Computed values

Cs2Hf6P3Te6 [P-31m]
functional: r2SCAN+rVV10
volume of the unit cell (17 atoms): 480.4 Å³
volume per atom: 28.26 Å³

MgWO4 (magnesium tungstate) [C2/m]
functional: r2SCANh
volume of the unit cell (48 atoms): 641.3 Å³

ZnLaSn [I4/mmm]
functional: SOGGA11
volume of the unit cell: 327.8 Å³
number of formula units Z: 4

Ho2Co3Ge5 [C2/c]
functional: r²SCAN
volume of the unit cell: 635.2 Å³
number of formula units Z: 4

La6AlTe2 [P-62m]
functional: PET-MAD-S 1.6 (machine-learned potential)
volume of the unit cell (9 atoms): 292.6 Å³
volume per atom: 32.51 Å³

MgZrAuZn [F-43m]
functional: LDA
volume of the unit cell: 273.2 Å³
number of atoms in the cell: 16
volume per atom: 17.08 Å³

KUN2 [R-3m]
functional: r²SCAN
volume of the unit cell (hexagonal axes): 208.1 Å³
number of atoms in the cell: 12

antiperovskite La3AlN
functional: MACE-MPA-0 (machine-learned potential)
volume of the unit cell: 129.5 Å³
number of atoms in the cell: 5

Al16Si8Se7S [I-4]
functional: r2SCANh
volume of the unit cell: 1478 Å³
number of formula units Z: 2
volume per atom: 23.10 Å³

TaPdRhAl [I4/mmm]
functional: HSEsol
volume of the unit cell (Z = 4): 228.3 Å³

Na2TeF6 [P312]
functional: WC
volume of the unit cell (9 atoms): 141.0 Å³

LaMnRuSi2 [I-4m2]
functional: SevenNet-l3i5 (machine-learned potential)
volume of the unit cell (Z = 2): 176.2 Å³
volume per atom: 17.62 Å³